First-principles data

When Rb2CrO3 (Pbcn) is calculated with r2SCAN+U, the volume of the conventional unit cell (24 atoms) is 408.7 Å³ and the volume per atom is 17.03 Å³.
We ran DFT (PBEsol) on zinc-blende ZnSe (F-43m) and found that its volume of the conventional unit cell (8 atoms) is 178.8 Å³.
When Cs3WO3F3 (R3) is calculated with mBEEF, the volume of the conventional unit cell (hexagonal axes, Z = 3) is 673.4 Å³.
We ran r2SCAN+rVV10 on TlIn2Br2Cl (I4/mmm) and found that its volume of the conventional unit cell (12 atoms) is 409.2 Å³.
When Rh3TiTe6 (C2/m) is calculated with r2SCAN+rVV10, the volume of the conventional unit cell (20 atoms) is 473.0 Å³.
When cotunnite SrF2 is calculated with PET-MAD-S 1.6+D3(BJ) (machine-learned potential), the volume of the conventional unit cell (Z = 4) is 175.0 Å³.
When LiIn (Pm-3m) is calculated with PBEsol+SOC, the volume of the conventional unit cell (Z = 1) is 37.17 Å³.
When CsLiWO4 (I-4) is calculated with r2SCAN+rVV10, the volume of the conventional unit cell is 280.6 Å³ and the number of formula units Z is 2.
When Si9P4H18 (R3) is calculated with r2SCAN meta-GGA, the volume of the conventional unit cell (hexagonal axes, 93 atoms) is 2972 Å³.
When Ba2GaZrSe5 (Cmc21) is calculated with r2SCAN+rVV10, the volume of the conventional unit cell (36 atoms) is 1008 Å³ and the volume per atom is 27.99 Å³.
When AgCu2GaO4 (I-42m) is calculated with MS1, the volume of the conventional unit cell (16 atoms) is 189.4 Å³ and the volume per atom is 11.84 Å³.
We ran PET-OMat-S (machine-learned potential) on MgCd2ZnO4 (Amm2) and found that its volume of the conventional unit cell is 232.2 Å³ and its number of atoms in the cell is 16.
We ran r2SCAN meta-GGA on CaY5Se6 (C2/m) and found that its volume of the conventional unit cell (Z = 2) is 578.7 Å³ and its volume per atom is 24.11 Å³.
When BaAg2S2 (P-3m1) is calculated with PBE+D3(BJ), the volume of the conventional unit cell is 118.8 Å³ and the number of atoms in the cell is 5.
We ran r2SCAN meta-GGA on LaSc4Cu5 (P4/mmm) and found that its volume of the conventional unit cell (10 atoms) is 181.4 Å³ and its volume per atom is 18.14 Å³.
We ran HSE06 hybrid DFT on NaCaGd2Y3O5Br2Cl4 (Cm) and found that its volume of the conventional unit cell (36 atoms) is 805.7 Å³.